Computed values

r²SCAN+U run on Np2O2Br5 (space group #12) finished: net moment = 5.00 μB/formula unit
DFT-r2SCAN run on NbFeSb (space group F-43m) finished: net moment = 0.00 μB/formula unit